SrNaIn$_{2}$ (Fm-3m, no. 225) was studied in r²SCAN, where its cell volume (16 atoms) equals 476.2 Å³.
SrCaPt2Al6 (Amm2) was studied in PET-OMat-S (machine-learned potential), where its unit cell volume (20 atoms) equals 410.5 Å³.